rhombohedral CsKCl₂O₈ (R3̄m, No. 166) / r2SCAN / occupation n_5p per Cs atom: 6.0 / cesium 5p band centre (filled states only, valence band top at zero): -5.19 eV / occupation n_3p per K atom: 6.0 / potassium 3p band centre (filled states only, valence band top at zero): -10.50 eV / occupation n_3p per Cl atom: 1.4 / chlorine 3p band centre (filled states only, valence band top at zero): -6.98 eV
orthorhombic ZrHgCs₂Se₄ (Fddd, No. 70) / r2SCAN+rVV10 / occupation n_5p per Cs atom: 6.0 / cesium 5p band centre (filled states only, valence band top at zero): -7.72 eV / occupation n_5d per Hg atom: 9.9 / mercury 5d band centre (filled states only, valence band top at zero): -6.30 eV / occupation n_4d per Zr atom: 2.9 / occupation n_4p per Se atom: 4.8